First-principles data

MACE-MPA-0 (machine-learned potential) gives HfV2TiO8 (Pmmm) a volume of the conventional unit cell (12 atoms) of 133.1 Å³.

DFT-r2SCAN predicts that DyTl3 (P4/mmm) has a volume of the conventional unit cell (4 atoms) of 111.0 Å³.

DFT-r2SCAN gives InGa3B2P6 (C2) a volume of the conventional unit cell (24 atoms) of 424.6 Å³.

DFT-PBE gives HfIrSi2 (Pmn21) a volume of the conventional unit cell of 123.1 Å³ and a number of atoms in the cell of 8.